| compound | space group | system | method | remark | result | measured |
|---|---|---|---|---|---|---|
| Pd4Cu3Ag | P4/mmm | - | r²SCAN | - | principal EFG component V$_{zz}$ at the Pd site -0.82 ×10²¹ V/m²; Pd-site field-gradient asymmetry parameter 0.23; modulus of the palladium nuclear quadrupole coupling e²Qq/h 13.0 MHz; highest nuclear quadrupole resonance frequency of palladium 3.87 MHz; principal EFG component V$_{zz}$ at the Ag site -0.18 ×10²¹ V/m²; Ag-site field-gradient asymmetry parameter 0.00 | - |
| RbNiPuS3 | Cmcm | - | r²SCAN | - | E above hull 0.0 meV per atom; atomisation energy per atom 4.41 eV per atom; ρ$_{calc}$ 5.40 g/cm^3; spin-orbit-corrected formation energy per atom -1.493 eV per atom | - |
| Ga2Al3P3As2 | R3m | - | HSE06 | - | computed bandgap energy 1.9 eV | - |
| LaTiNiAs2 | I-4m2 | - | optB86b-vdW | - | volume per atom 19 A^3/atom | - |
| vanadium tetrafluoride | C2/c, monoclinic | - | r2SCAN+U+rVV10 | - | enthalpy of formation -2.9 eV per atom | VF4 (hexagonal): formation enthalpy = -1403.3 kJ/mol, or -2.9088 eV/atom (298 K) |
| pyrochlore Y$_{2}$Rh$_{2}$O$_{7}$ | - | gap: HSE06, wavelength: 193, period: 100, width: 30, height: 150 | r2SCAN, with independent particles | - | 193 nm refractive index (RI) of the film 1.66; extinction coefficient k of the film at 193 nm 1.18 | - |
| MgCoAs | Pnma | (110) surface, 6.7 Å film | r2SCAN+rVV10 | doubtful | total magnetic moment per atom 0.3 Bohr magnetons per atom | - |
| RbNa$_{2}$Te$_{2}$ | P2$_{1}$/m, monoclinic | - | r2SCAN+rVV10 | - | density of states at the Fermi energy 0.053 per eV per atom | - |
| Sn$_{2}$Te$_{5}$ | C2/m, monoclinic | (010) surface, 6.4 Å slab | HSE06 | - | E$_{vac}$ − E$_{VBM}$ 4.6 eV | - |
| AuCu2Zn | I-4m2 | - | PBEsol | - | enthalpy of formation -0.1 eV per atom | - |
| (NH4)2Zn5(HPO3)6·4H2O | P-1 | - | r2SCAN+rVV10 | - | principal EFG component V$_{zz}$ at the N site 0.38 ×10²¹ V/m²; N-site field-gradient asymmetry parameter 0.71; modulus of the nitrogen nuclear quadrupole coupling e²Qq/h 0.189 MHz; highest nuclear quadrupole resonance frequency of nitrogen 0.175 MHz | - |
| iron pyroborate | P$\bar{1}$, triclinic | - | revPBE | - | enthalpy of formation -1.6 eV per atom | - |